First-principles data

| Formula | Space group | Theory | Result |
|---|---|---|---|
| Lu2S3 | R-3m | rev-vdW-DF2 | conventional cell volume (hexagonal axes) 372.7 Å³; number of formula units Z 3 |
| triclinic C₉H₅N | P1̄ | HSE06+D3(BJ) | conventional cell volume (Z = 2) 334.7 Å³; volume per atom 11.16 Å³ |
| SrAuBi | P4/nmm | DFT (r2SCAN) | conventional cell volume (Z = 2) 181.3 Å³ |
| triclinic InCrSbF₆ | P1 | r²SCAN+U+rVV10 | conventional cell volume 143.5 Å³; number of formula units Z 1 |
| CrB-type niobium monoboride | Cmcm | DFT (r2SCAN) | conventional cell volume (8 atoms) 91.34 Å³ |
| NiAs-type magnesium telluride | P6₃/mmc | DFT (r2SCAN) | conventional cell volume (4 atoms) 105.3 Å³ |
| TiGeSi2N4O2 | P1 | DFT (PBEsol) | conventional cell volume 133.9 Å³; number of atoms in the cell 10 |
| TbNi3B2 | P6/mmm | DFT (r2SCAN) | conventional cell volume 66.30 Å³; number of atoms in the cell 6 |
| cubic Ho₃Al₅O₁₂ | Ia3̄d | hybrid DFT (HSE06) | conventional cell volume (Z = 8) 1710 Å³ |
| orthorhombic TaCu | Pmmn | DFT (r2SCAN) | conventional cell volume 60.00 Å³; number of atoms in the cell 4 |
| CaNi5Ge3 | Cmcm | DFT (r2SCAN) | conventional cell volume 522.4 Å³; number of formula units Z 4 |
| GaAl3P2Sb2 | P-4m2 | r²SCAN+D4+SOC | conventional cell volume 194.1 Å³; number of formula units Z 1; volume per atom 24.26 Å³ |